Compound  Space group  Theory  Result
pyrochlore AgSbO<sub>3</sub>  -  revPBE+D3  conventional cell volume (Z = 16) 1111 Å³; volume per atom 13.89 Å³
hexagonal B<sub>4</sub>N<sub>3</sub>P  No. 187  r²SCAN+D3(BJ)  conventional cell volume (Z = 1) 85.66 Å³; volume per atom 10.71 Å³
FeMn3PtNi3  P-4m2  GGA-PBE  conventional cell volume (8 atoms) 101.3 Å³; volume per atom 12.66 Å³
Sc3ZrN4  Cmmm  r²SCAN  conventional cell volume (16 atoms) 184.3 Å³
hexagonal Bi<sub>2</sub>Ta<sub>3</sub>S<sub>6</sub>  No. 189  r²SCAN  conventional cell volume (11 atoms) 249.8 Å³; volume per atom 22.71 Å³
orthorhombic AlGa<sub>2</sub>PAs<sub>2</sub>  No. 44  r²SCAN  conventional cell volume (Z = 2) 263.2 Å³
orthorhombic CaCdAsI  No. 25  MACE-MPA-0 (machine-learned potential)  conventional cell volume 153.8 Å³; number of formula units Z 1; volume per atom 38.44 Å³
tetragonal Hf<sub>3</sub>TiPd<sub>2</sub>  No. 99  PET-OMat-S (machine-learned potential)  conventional cell volume 112.2 Å³; number of formula units Z 1